At the HSE06+BSE level, scheelite-type BaWO4 in I41/a (started as C2/c) shows an EB of the lowest-lying direct exciton of 2.305 eV, a spectral position of the lowest-energy bright exciton of 4.319 eV and a refractive index n at 589 nm with electron-hole interaction of 1.894. Experimentally, BaWO4 (I41/a) has a refractive index of 1.84 (tetragonal, at 1064 nm). At the HSE06+BSE level, C1 Rb1 in P-62m shows an EB of the lowest-lying direct exciton of 1.295 eV and a refractive index n at 589 nm with electron-hole interaction of 1.815. According to G0W0+BSE, Al2 F8 Hf1 in C2/m (-2% biaxial strain in the (010) plane) has an EB of the lowest-lying direct exciton of 1.510 eV, a spectral position of the lowest-energy bright exciton of 5.139 eV and a refractive index n at 589 nm with electron-hole interaction of 1.567. According to evGW+BSE, NiMoF6 in R-3 (+2.4% uniaxial strain along [0001]) has an EB of the lowest-lying direct exciton of 3.236 eV and a spectral position of the lowest-energy bright exciton of 3.908 eV. At the HSE06+BSE level, Cs3 Mo1 Na1 O8 W1 in P3m1 (-0.5% biaxial strain in the (0001) plane) shows an EB of the lowest-lying direct exciton of 3.027 eV, a spectral position of the lowest-energy bright exciton of 4.409 eV and a refractive index n at 589 nm with electron-hole interaction of 1.788. At the HSE06+BSE level, Br1 C1 N1 in P4/nmm (at 0.5 GPa) shows an EB of the lowest-lying direct exciton of 2.503 eV, a spectral position of the lowest-energy bright exciton of 4.278 eV and a refractive index n at 589 nm with electron-hole interaction of 1.782. At the HSE06+BSE level, C6H16O4P2 in P-1 shows an EB of the lowest-lying direct exciton of 1.070 eV, a spectral position of the lowest-energy bright exciton of 4.280 eV and a refractive index n at 589 nm with electron-hole interaction of 1.820. According to HSE06+BSE, Ba1 C1 F1 in C2/m (+3% shear strain between [100] and [010]) has an EB of the lowest-lying direct exciton of 1.306 eV and a refractive index n at 589 nm with electron-hole interaction of 1.830. According to HSE06+BSE, C2H12B2N2 in P21/c (at 4 GPa) has an EB of the lowest-lying direct exciton of 1.184 eV, a spectral position of the lowest-energy bright exciton of 6.840 eV and a refractive index n at 589 nm with electron-hole interaction of 1.835. At the G0W0+BSE level, CAS2 in P-3 shows an EB of the lowest-lying direct exciton of 0.964 eV, a spectral position of the lowest-energy bright exciton of 7.195 eV and a refractive index n at 589 nm with electron-hole interaction of 1.616. In the lab, CaAl2Si2O8 (anorthite, P-1) shows a refractive index of 1.5832 (at 589 nm, single value listed). According to HSE06+BSE, Hf1 O8 Si2 Zr1 in I-4 (+1.2% biaxial strain in the (001) plane) has an EB of the lowest-lying direct exciton of 0.926 eV, a spectral position of the lowest-energy bright exciton of 5.246 eV and a refractive index n at 589 nm with electron-hole interaction of 2.095. At the G0W0+BSE level, Ca1 O6 Sc2 Ti1 in R3 shows an EB of the lowest-lying direct exciton of 0.961 eV, a spectral position of the lowest-energy bright exciton of 5.150 eV and a refractive index n at 589 nm with electron-hole interaction of 2.115. At the HSE06+BSE level, C3H9ClSi in P21/m (at 1.5 GPa) shows an EB of the lowest-lying direct exciton of 1.558 eV, a spectral position of the lowest-energy bright exciton of 6.575 eV and a refractive index n at 589 nm with electron-hole interaction of 1.737. According to HSE06+BSE, Sr2Au2AsPO8 in Amm2 has an EB of the lowest-lying direct exciton of 0.864 eV and a refractive index n at 589 nm with electron-hole interaction of 2.061. At the HSE06+BSE level, Ag2 Ba1 Cl6 Ge1 in R3 shows an EB of the lowest-lying direct exciton of 0.840 eV, a spectral position of the lowest-energy bright exciton of 3.481 eV and a refractive index n at 589 nm with electron-hole interaction of 2.046. According to HSE06+BSE, germanium(IV) sulfide in P3121 (+1.5% biaxial strain in the (0001) plane) has an EB of the lowest-lying direct exciton of 0.387 eV, a spectral position of the lowest-energy bright exciton of 2.633 eV and a refractive index n at 589 nm with electron-hole interaction of 2.805. Measurements on unstrained GeS2 (amorphous) find a refractive index of 2.2 (at 589 nm). At the HSE06+BSE level, In1 O6 Sc3 in R-3 shows an EB of the lowest-lying direct exciton of 0.545 eV, a spectral position of the lowest-energy bright exciton of 5.294 eV and a refractive index n at 589 nm with electron-hole interaction of 2.113. At the HSE06+BSE level, Pb2La2ZnW2O12 in R-3 (remark: doubtful) shows an EB of the lowest-lying direct exciton of 0.464 eV, a spectral position of the lowest-energy bright exciton of 3.609 eV and a refractive index n at 589 nm with electron-hole interaction of 2.481. At the HSE06+BSE level, vacancy-ordered double perovskite caesium hafnium iodide shows an EB of the lowest-lying direct exciton of 1.158 eV and a spectral position of the lowest-energy bright exciton of 2.452 eV. At the G0W0+BSE level, magnesium metasilicate in C2/m shows an EB of the lowest-lying direct exciton of 0.951 eV, a spectral position of the lowest-energy bright exciton of 7.149 eV and a refractive index n at 589 nm with electron-hole interaction of 1.655. In experiments on MgSiO3 (clinoenstatite), the refractive index is 1.66 (at 589 nm, single listed index).